Simulation summary

| compound | symmetry | system | method | remark | result |
|---|---|---|---|---|---|
| α-Li₂O | - | vanadium on the lithium site | r2SCAN with HSE06 band edges | - | transition level (+3/+4) below Ec 6.57 eV; triple donor level (+2/+3) above Ev 1.15 eV; triple donor level (+2/+3) below Ec 5.51 eV; double donor level (+1/+2) above Ev 3.56 eV; double donor level (+1/+2) below Ec 3.09 eV |
| DyOF | R-3m | Dy vacancy | HSE06 | 4f levels left out | transition level (+1/+3) below Ec 5.76 eV; donor level (0/+1) above Ev 1.94 eV; donor level (0/+1) below Ec 4.73 eV |
| MgCd₇O₈ | P3m1 | lithium on the magnesium site | r2SCAN with HSE06 band edges | - | donor level (0/+1) below Ec 1.26 eV; acceptor level (-1/0) above Ev 0.38 eV; acceptor level (-1/0) below Ec 1.08 eV |
| thortveitite-type Mg₂P₂O₇ | - | carbon on the oxygen site, multiplicity 2, Wyckoff letter c, fractional position 0, 0, 0.5 | r2SCAN with HSE06 band edges | - | double donor level (+1/+2) below Ec 6.37 eV; donor level (0/+1) above Ev 2.55 eV; donor level (0/+1) below Ec 4.95 eV; acceptor level (-1/0) above Ev 2.85 eV; acceptor level (-1/0) below Ec 4.65 eV |
| tetragonal BaTiO₃ | P4mm | native barium interstitial | r2SCAN with HSE06 band edges | By its imaginary polar vibration the perfect crystal would distort at 0 K, and these numbers are for the undistorted form | double donor level (+1/+2) below Ec 0.00 eV; donor level (0/+1) below Ec 0.00 eV |
| AlN | P4₂/mnm | native aluminum interstitial | r2SCAN with HSE06 band edges | - | acceptor level (-1/0) below Ec 0.44 eV |
| chalcopyrite ZnSnN₂ | I-42d | aluminum on the zinc site | r2SCAN with HSE06 band edges | - | donor level (0/+1) below Ec 0.01 eV |
| stillwellite-type BaBPO₅ | - | native boron interstitial | r2SCAN with HSE06 band edges | - | transition level (-2/0) below Ec 2.67 eV; triple acceptor level (-3/-2) below Ec 1.14 eV |
| double perovskite Ba₂DySbO₆ | - | antisite barium on the dysprosium sublattice | r2SCAN with HSE06 band edges | further charges may be stable; 4f levels left out | transition level (-1/+1) below Ec 5.15 eV |
| Mg₃HgO₄ | Cmmm | aluminum on the magnesium site, on the 2a site, fractional coordinates 0, 0, 0 | r2SCAN with HSE06 band edges | - | donor level (0/+1) below Ec 0.01 eV |
| Li4SrP2 | R-3m | Sr vacancy | HSE06 | - | transition level (0/+2) below Ec 1.32 eV; transition level (-2/0) above Ev 0.35 eV; transition level (-2/0) below Ec 1.30 eV |
| amorphous Al2O3 | - | Bi on Al's site, mean over sites | HSE06 | this method failed its lab check; a learned potential made the glass | transition level (0/+2) below Ec 4.66 eV |
| brannerite CdV₂O₆ | - | nitrogen on the oxygen site, 4i Wyckoff site with reduced coordinates (0.33, 0, 0.87) | r2SCAN with HSE06 band edges | - | triple donor level (+2/+3) below Ec 2.54 eV |
| Li₂MgBr₄ | Cmmm | native magnesium interstitial | r2SCAN with HSE06 band edges | further charges may be stable | double donor level (+1/+2) below Ec 1.05 eV; donor level (0/+1) above Ev 5.25 eV; donor level (0/+1) below Ec 0.56 eV |
| Ga₂AlN₃ | Imm2 | native nitrogen interstitial | r2SCAN with HSE06 band edges | - | double donor level (+1/+2) below Ec 3.36 eV; donor level (0/+1) above Ev 2.37 eV; donor level (0/+1) below Ec 1.40 eV; acceptor level (-1/0) above Ev 2.63 eV; acceptor level (-1/0) below Ec 1.13 eV |